Simulation summary

Crystal & Space group & Theory & ΔH_f [eV/atom] \\
\hline
triclinic C12H20N2O2 & P-1 & r2SCAN+rVV10 & -0.2 \\